Simulation summary

- Sn5C3 [#121]: SCAN+rVV10 volume per atom 19.9 A^3/atom